[r2SCAN] Li2MnSbSe4 (P2/m): ρλ along the worst axis = 50.7 ×10⁻¹⁶ Ω m², transport spin polarisation = 40 %